Calculated properties

Formula	Symmetry	Case	Method	Result
IrV	Cmmm	-	r²SCAN	E_form -0.59 eV per atom
RuLiCl2F4	P-42_1m	-	r2SCAN+rVV10	in-plane (ab) hole effective mass 11 m_e
AlGaCu2Te4	I-4	H_i	r2SCAN, against HSE06's band edges	donor level below the CBM 0.94 eV; acceptor charge transition level referenced to the VBM 0.62 eV; distance of the deepest charge transition level from the closer band edge 0.62 eV; formation energy of H_i⁺ at the VBM 1.37 eV
CaBaNa2Cl6	R3	-	r2SCAN+rVV10	calculated min. direct gap 5.96 eV
Pu2O2CN2	P-3m1	-	r²SCAN	maximum integrated spin magnetization within an atomic sphere 4.33 Bohr magnetons
C17H15ClCuN2O2	P-1	-	r2SCAN+rVV10	separation of the two highest valence bands in the VBM spin channel 0.19 eV
CaMgSi2	Pnma	-	r²SCAN	bare intraband plasma frequency ħω_p 2.19 eV; lowest plasmon energy 14.05 eV; percentage of solar radiation absorbed by an opaque slab 53 %; daylight transmittance of a 10 nm film 32 %; width of the hyperbolic region 0.00 eV; avg. Im ε_inter for λ from 800 to 2500 nm 23
PtSeTe on ZrNBr	-	-	r2SCAN+rVV10 with HSE06 band edges	conduction band offset Ec(PtSeTe) − Ec(ZrNBr) 0.758 eV
RhTlK2Cl6	R-3	-	r2SCAN+rVV10	energy separation between the two highest valence bands 0.10 eV
ZnPt2Mg8	Immm	-	r²SCAN	avg. Bader charge (Mg) 1.45 e; avg. Bader charge (Pt) -4.30 e; avg. Bader charge (Zn) -3.04 e
Au3Pd8	-	(100)-oriented film, thickness ≈ 8 Å, indexed as {510} in the underlying cubic cell, Ni substituted for the outermost Pd	r²SCAN	net spin moment 0.22 Bohr magnetons per atom
TiGeSi	Cmcm	-	PBEsol+DMFT at 600 K with a fixed double counting, paramagnetic	paramagnetic DMFT band gap 0.0 eV; m*/m_DFT from DMFT 1.10; linear specific-heat coefficient γ (DMFT, per f.u.) 2.0 mJ/(mol K²); highest DMFT-calculated instantaneous local moment along the quantization axis 1.64 Bohr magnetons; maximum persistent local magnetic moment along one axis in the paramagnetic state (DMFT) 0.10 Bohr magnetons
Ta5Mo2	I4/mmm	(001) surface, 11.4 Å film	r²SCAN	average DOS within approximately ±0.2 eV of the Fermi level 0.847 states/eV per atom
Ga2Pt4La3	C2/m	-	r²SCAN	elastic stiffness C11 109 GPa; elastic stiffness C12 105 GPa; elastic stiffness C13 78.4 GPa; elastic stiffness C22 146 GPa; elastic stiffness C23 107 GPa; elastic stiffness C33 105 GPa
Al2Au4ScCa	R-3m	-	r²SCAN	bare intraband plasma frequency ħω_p 5.72 eV; smallest eigenvalue of the unscreened plasma frequency tensor 4.79 eV; lowest plasmon energy 12.32 eV; −Re(ε)/Im(ε) at a wavelength of 633 nm 0.83; percentage of solar radiation absorbed by an opaque slab 31 %; daylight transmittance of a 10 nm film 37 %
Ni2Ac2I	P-6m2	-	r2SCAN+rVV10	Ac 6d PDOS per atom integrated over occupied states 2.3; actinium 6d band centre (filled states only, Fermi level at zero) -2.54 eV; Ac 5f PDOS per atom integrated over occupied states 0.4; actinium 5f band centre (filled states only, Fermi level at zero) -2.54 eV; Ni 3d PDOS per atom integrated over occupied states 8.8; nickel 3d band centre (filled states only, Fermi level at zero) -1.87 eV